Crystal, Space group, Theory, Result
Co4Fe3V2, C2/m, r2SCAN, saturation magnetisation μ_0M_s 1.34 T; DOS spin polarization at E_F -35 %
Rb2VS3, Cmcm, r2SCAN+rVV10, saturation magnetisation μ_0M_s 0.071 T
IrPt2V3, Imma, r2SCAN, saturation magnetisation μ_0M_s 0.016 T; DOS spin polarization at E_F -4 %
La4RhTe3, P2/c, r2SCAN+rVV10, saturation magnetisation μ_0M_s 0.042 T; DOS spin polarization at E_F -39 %
CuTe2Y3Zr3, P-62m, r2SCAN, saturation magnetisation μ_0M_s 0.039 T; DOS spin polarization at E_F -9 %
B3CrO9Sr3, R-3, r2SCAN+U, saturation magnetisation μ_0M_s 0.19 T
Fe5O12Ti3, P1, r2SCAN+U, saturation magnetisation μ_0M_s 0.22 T
Co2CrGe, P4/mmm, r2SCAN, saturation magnetisation μ_0M_s 1.01 T; DOS spin polarization at E_F 95 %
As6Eu5Sn2, Pbam, r2SCAN+rVV10, saturation magnetisation μ_0M_s 1.16 T; DOS spin polarization at E_F 68 %
NiO4W, C2/m, r2SCAN+U, saturation magnetisation μ_0M_s 0.31 T
Ga3MnNi2Ti3, P-62m, r2SCAN, saturation magnetisation μ_0M_s 0.065 T; DOS spin polarization at E_F 49 %
Fe3RhSc2, P63/mmc, r2SCAN, saturation magnetisation μ_0M_s 0.82 T; DOS spin polarization at E_F -13 %
Ca2CeNbO6, Pc, r2SCAN+U, saturation magnetisation μ_0M_s 0.086 T
Fe4Pd5, I4/mmm, r2SCAN, saturation magnetisation μ_0M_s 1.34 T; DOS spin polarization at E_F -72 %
EuHI, P4/nmm, r2SCAN+rVV10, saturation magnetisation μ_0M_s 1.11 T
CuH12I4N4, C2/m, r2SCAN+U+rVV10, saturation magnetisation μ_0M_s 0.037 T
Ba7In2P2, Cmmm, r2SCAN, saturation magnetisation μ_0M_s 0.070 T; DOS spin polarization at E_F 48 %
Fe2Zn, P-3m1, r2SCAN, saturation magnetisation μ_0M_s 1.53 T; DOS spin polarization at E_F -30 %
Ce3Na3PuS8, R-3m, r2SCAN+rVV10, saturation magnetisation μ_0M_s 0.21 T; DOS spin polarization at E_F 100 %
HfSc4, Cmmm, r2SCAN, saturation magnetisation μ_0M_s 0.027 T; DOS spin polarization at E_F 3 %
La2Ni, C2/m, r2SCAN, saturation magnetisation μ_0M_s 0.058 T; DOS spin polarization at E_F 1 %
Ti12SnBi3, Pmmm, r2SCAN, saturation magnetisation μ_0M_s 0.43 T; DOS spin polarization at E_F -17 %
Ni2RhTi3, P4/mmm, r2SCAN, saturation magnetisation μ_0M_s 0.11 T; DOS spin polarization at E_F 8 %
β-PaH3, Pm-3n, r2SCAN, saturation magnetisation μ_0M_s 0.50 T; DOS spin polarization at E_F 69 %
Hf3Zn8Zr, P3m1, r2SCAN, saturation magnetisation μ_0M_s 0.25 T; DOS spin polarization at E_F -26 %
FeMgO10Si4, P4/ncc, r2SCAN+U, saturation magnetisation μ_0M_s 0.24 T
Li3O10P2V2, P-1, r2SCAN+U, saturation magnetisation μ_0M_s 0.21 T
Fe8Ge, I4/mmm, r2SCAN, saturation magnetisation μ_0M_s 2.28 T; DOS spin polarization at E_F -51 %
CrRuV, Amm2, r2SCAN, saturation magnetisation μ_0M_s 0.31 T; DOS spin polarization at E_F 70 %
C4H10Cl2N2NiO2, P21/c, r2SCAN+rVV10, saturation magnetisation μ_0M_s 0.10 T
CCe3Cl5, C2/c, r2SCAN+U, saturation magnetisation μ_0M_s 0.14 T
Sr4MgTi3O12, Im-3m, r2SCAN, saturation magnetisation μ_0M_s 0.096 T; DOS spin polarization at E_F -92 %